## intermetallic CeMg (Pm-3m)
PW91 results
unit-cell volume: 55.60 Å³
number of formula units Z: 1
volume per atom: 27.80 Å³